DFT results

Compound	Space group	Method	Formation energy [eV per atom]
CdLiO2Rb	P3m1	PBEsol	-1.30
CuHPSr	P4/nmm	r2SCAN+rVV10	-0.67
Na5ReO6	C2/m	r2SCANh	-1.89
Fr4CuBr3	Cmmm	HSE06	-1.29
gamma-Na2BeF4	Pnma	r2SCAN	-3.25
ordered CuSn0.5Si0.5Te2	Fmm2	r2SCAN+rVV10	-0.04
ordered Sn0.4Ge0.6S0.2Te0.8	Cm	PET-MAD-S 1.6 (machine-learned potential)	-0.14
GePtZr	Pnma	r2SCAN	-1.06